Calculations on ordered Hg0.5Zn0.5S [Pmc2_1] with r2SCAN meta-GGA yield a calculated E_g of 0.98 eV.
With HSE06 hybrid DFT, we obtain for Rb2TiVS4 [Fddd] a calculated E_g of 1.70 eV.
With r2SCAN meta-GGA, we obtain for MnCoZn [I4mm] a calculated E_g of 0.00 eV.
With HISS, we obtain for Pd10ZnHg [C2/m] a calculated E_g of 0.00 eV.
Calculations on EuMnAlIn2 [P4/mmm] with optB86b-vdW+U yield a calculated E_g of 0.00 eV.
With HSE06+D3(BJ), we obtain for C6H9N3S2 [P2_1] a calculated E_g of 2.65 eV.
Calculations on Nb3S4 [P-3m1] with r²SCAN+rVV10 yield a calculated E_g of 0.00 eV. In experiments on Nb3S4 (P63/m), the band gap is 0 eV (a metal, no gap).
Calculations on Li6BiSb [Pmmn] (2/2 SL) with WC yield a calculated E_g of 0.50 eV.